Computed values

r²SCAN+rVV10 gives the NdZn (110)/ScGe (111) interface a work of separation of 1.97 J/m², a shortest interfacial contact distance of 2.53 angstrom and a ΔΦ (NdZn relative to ScGe) of -0.837 eV.
r²SCAN+rVV10 gives Ag2CuSbSe4 [I-42m] a 450 nm reflectance of 33 %, a 550 nm reflectance of 25 %, a 633 nm reflectance of 23 % and a 650 nm reflectance of 23 %.
r²SCAN+rVV10 gives LiNpSnCl6 [P-31c] an E_f of -1.92 eV/atom.
GGA-PBEsol predicts that TiTaRuCo3 [R3m] has a V/N of 12.7 Å³/atom.